We ran r2SCAN+rVV10 on Cs5I4F [I4] and found that its theoretical band gap is 4.3 eV.
When C4H7BrClNS2 [No. 9] (under 2 GPa pressure) is calculated with B3LYP, the theoretical band gap is 3.9 eV.
We ran DFT (r2SCAN) on Nb3S5 [No. 1] and found that its theoretical band gap is 0.0 eV.
We ran M06-SX on SnSb2O6 [C2/c] and found that its theoretical band gap is 0.6 eV.